GaAl4N2Sb3 (R3m)
functional: PET-OMat-S (machine-learned potential)
remark: without LO-TO splitting
highest zone-center phonon: 688 cm⁻¹

CaSnTe2 (P4/mmm)
functional: r²SCAN+rVV10
remark: has imaginary modes; without LO-TO splitting
highest zone-center phonon: 171 cm⁻¹

ordered Sn3.5Si2.5C (R3m)
functional: SevenNet-l3i5 (machine-learned potential)
remark: doubtful: it relaxed to a cell whose proportions differ from the given one's by over 8%; without LO-TO splitting
highest zone-center phonon: 617 cm⁻¹

YRu2AsP (I4mm)
functional: DFT (r2SCAN)
remark: without LO-TO splitting
highest zone-center phonon: 377 cm⁻¹